Calculated properties

At the hybrid DFT (HSE06) level, Ag2CdSnSTe3 (Cc) shows a unit cell volume (Z = 4) of 1009 Å³ and a volume per atom of 31.53 Å³.

At the DFT-PBEsol level, Cu₄AgIn₃Co₂ (Amm2, #38) shows a unit cell volume (20 atoms) of 298.1 Å³.

According to PET-OMat-S (machine-learned potential), SnGeTe₂ (R3̄m, #166) has a unit cell volume (hexagonal axes) of 358.4 Å³ and a number of formula units Z of 3.

According to DFT-PBEsol, Al₂Ca₃Si₃O₁₂ (Ia3̄d, #230) has a unit cell volume (160 atoms) of 1659 Å³.

According to DFT (r2SCAN), PdLi₈O₆ (R3̄, #148) has a unit cell volume (hexagonal axes) of 374.4 Å³ and a number of formula units Z of 3.

At the PBE+D3(BJ) level, MoTiSe₂Te₂ (Pm, #6) shows a unit cell volume of 269.2 Å³ and a number of formula units Z of 2.

At the DFT (r2SCAN) level, Mo₂WTa (F4̄3m, #216) shows a unit cell volume of 259.1 Å³ and a number of atoms in the cell of 16.

According to optB86b-vdW, CCl4 (P-43m) has a unit cell volume (Z = 1) of 139.2 Å³.

According to DFT (r2SCAN), MnFeGe4 (Cm) has a unit cell volume of 186.4 Å³ and a number of formula units Z of 2.

At the DFT-PBEsol level, zinc-blende BP (F-43m) shows a unit cell volume of 92.37 Å³ and a number of atoms in the cell of 8.

According to r2SCAN+U, Cr₂AlYSr₂O₇ (Ima2, #46) has a unit cell volume of 680.7 Å³ and a number of formula units Z of 4.

At the DFT-PBE level, SnSi₁₁ (Pmm2, #25) shows a unit cell volume of 258.8 Å³ and a number of atoms in the cell of 12.

At the DFT (r2SCAN) level, Zn₃Pd₂Sc₂ (C2/m, #12) shows a unit cell volume of 234.5 Å³ and a number of atoms in the cell of 14.

According to DFT (r2SCAN), MgCaSi₂P₄ (I4̄, #82) has a unit cell volume of 339.9 Å³ and a number of atoms in the cell of 16.

According to mBEEF, thortveitite (Sc₂Si₂O₇) has a unit cell volume (Z = 2) of 257.4 Å³ and a volume per atom of 11.70 Å³.

According to hybrid DFT (HSE06), W₃Nd₂O₁₂ (C2/c, #15) has a unit cell volume (Z = 4) of 1001 Å³.

At the DFT (r2SCAN) level, Cu₃AsSeS₃ (Cm, #8) shows a unit cell volume (Z = 2) of 303.2 Å³.

At the MACE-MPA-0 (machine-learned potential) level, MgTe (Fm3̄m, #225) shows a unit cell volume of 214.7 Å³ and a number of formula units Z of 4.

At the vdW-DF2 level, GaInAsSb (P3m1, #156) shows a unit cell volume (4 atoms) of 132.6 Å³.

At the BEEF-vdW level, AlCo₂Ta (Fm3̄m, #225) shows a unit cell volume (16 atoms) of 212.1 Å³.

According to hybrid DFT (HSE06), ScY₂Al (P4/mmm, #123) has a unit cell volume (Z = 1) of 106.7 Å³.

At the DFT-PBEsol level, ZnCd₇Se₈ (P3m1, #156) shows a unit cell volume of 438.4 Å³ and a number of formula units Z of 1.

At the DFT-PBEsol level, TlNa₂PSe₄ (I4̄2m, #121) shows a unit cell volume of 434.7 Å³ and a number of formula units Z of 2.

At the PET-OMat-S (machine-learned potential) level, Pb2CGe (P63mc) shows a unit cell volume (8 atoms) of 209.1 Å³.

According to DFT (r2SCAN), CaTaO2N (Pmc21) has a unit cell volume of 245.4 Å³, a number of formula units Z of 4 and a volume per atom of 12.27 Å³.

At the PET-MAD-S 1.6 (machine-learned potential) level, AlTlO₂ (Fd3̄m, #227) shows a unit cell volume (32 atoms) of 511.8 Å³.

According to DFT (LDA), Ge₃C (P4̄m2, #115) has a unit cell volume of 64.46 Å³ and a number of atoms in the cell of 4.

According to DFT (r2SCAN), BeCoNb₄ (F4̄3m, #216) has a unit cell volume (96 atoms) of 1487 Å³.

According to DFT (r2SCAN), CrNiIr (Imm2) has a unit cell volume (Z = 2) of 74.88 Å³.

According to r2SCAN+rVV10, NaCsTe (P4/nmm, #129) has a unit cell volume (Z = 2) of 237.1 Å³.

At the r2SCAN+D3(BJ) level, TeO₂ (Pmc2₁, #26) shows a unit cell volume (Z = 8) of 368.7 Å³.

According to PET-OMAD-S (machine-learned potential), L10 PdPt (P4/mmm) has a unit cell volume (Z = 1) of 29.42 Å³.